compound; symmetry; system; functional; frequency below which heat is carried (50%) [cm-1]; frequency below which heat is carried (90%) [cm-1]
spinel Cr₄FeCuS₈; -; at 600 K; DFT (r2SCAN); 56; 149
CaTiTeO6; P312; at 300 K; DFT (r2SCAN); 78; 188
Ba3Ga2N4; Pnna; at 300 K; DFT (r2SCAN); 53; 257
CdGeN₂; No. 122; at 600 K; DFT (r2SCAN); 53; 121